Computed values

Sn₃GeO₈ (Immm, orthorhombic); r2SCAN; density: 6.767 g/cm³; mean distance to the nearest neighbour: 1.962 Å; lattice constant a: 6.238 Å; lattice constant b: 6.609 Å; lattice constant c: 6.627 Å; mean distance from Ge to its 6 nearest neighbours: 1.928 Å
Bi₂S₅ (C2, monoclinic); r2SCAN+rVV10; net magnetic moment: 0.0 μB/atom
crystalline Mo₃TiC₄/HfO₂ stack; r2SCAN with HSE06 band edges (remark: a learned potential made the glass; doubtful); hole barrier: 3.698 eV
CaAlTaO5 (C2/c); r2SCAN; hole mass (at 5° from the normal to the bc plane): 2.2 m_e; hole mass (at 5° from c): 2.6 m_e; hole mass (along b): 7.2 m_e
BaPdNiGa (R3m); HSE06 (remark: without LO-TO splitting); highest zone-center phonon frequency: 206 cm-1
Ru₅Ir₃ (Cmmm, orthorhombic); r2SCAN; absorption of a small sphere in water (400 to 700 nm): 6.1 μm²/μm³; absorption of a small sphere in water (700 to 1350 nm): 2.0 μm²/μm³
NaCo(SO₄)₂ (C2/m, monoclinic); r2SCAN+U; formation energy: -1.6 eV/atom
Ca3Mg2In (P4/mmm); r2SCAN; unscreened plasma energy of free electrons: 5.00 eV; least unscreened plasma energy over polarisations: 4.46 eV; lowest plasmon: 10.01 eV; plasmonic quality −ε1/ε2 at 633 nm: 0.55; sunlight absorbed by an opaque piece: 32 %; daylight through a 10 nm film: 37 %